GaBAs2 (Pmc21, No. 26) was studied in r2SCAN, where its volume of the conventional unit cell (8 atoms) equals 143.2 Å³ and its volume per atom equals 17.90 Å³.